First-principles data

According to DFT (r2SCAN), Mo2CrRuN4 (#156) has a density of states within about 0.2 eV of the Fermi level of 0.612 states/eV per atom.
At the DFT (r2SCAN) level, a La4Ge2Bi(112) slab (#122) shows a surface energy of 0.9 J/m².
According to r2SCAN+rVV10, K8OI3Cl3 (#166) has a field gradient Vzz (O) of -0.105 ×10²¹ V/m², a field gradient's asymmetry (O) of 0.00, a quadrupole coupling size (O) of 0.065 MHz, a highest NQR line (O) of 0.020 MHz, a field gradient Vzz (I) of 6.53 ×10²¹ V/m² and a field gradient's asymmetry (I) of 0.92.
According to DFT (r2SCAN), IrPdIn2 (P4/mmm) has a states at the Fermi level per eV per atom of its element (Ir 5d) of 0.63, a states at the Fermi level per eV per atom of its element (Pd 4d) of 0.19, a states at the Fermi level per eV per atom of its element (In 5s) of 0.040 and a states at the Fermi level per eV per atom of its element (In 5p) of 0.24.
According to DFT (r2SCAN), WMoIrCo (#47) (biaxial ε∥ = -1.2%, (001) plane) (remark: without LO-TO splitting) has a highest zone-center phonon frequency of 239 cm⁻¹.
At the DFT (r2SCAN) level, Zr3Co6Ge2 (#229) shows a volume of 14 Å³ per atom.
According to DFT (r2SCAN), Cu3Si (Cmmm) has a width of hyperbolic range of 0.00 eV and a mean interband ε2 from 800 to 2500 nm of 27.
At the rVV10 level, ordered WS1.75Te0.25 (#156) shows a formation energy of -0.7 eV per atom.